Calculated properties

Crystal; Symmetry; Functional; Calculated lowest direct G₀W₀ quasiparticle gap including SOC [eV]; Lowest direct bandgap relative to the fundamental bandgap (one-shot GW with spin-orbit interaction) [eV]
Cs2LiAlF6; P-3m1; G0W0 from r2SCAN (with r2SCAN's spin-orbit coupling added); 11.93; 0.00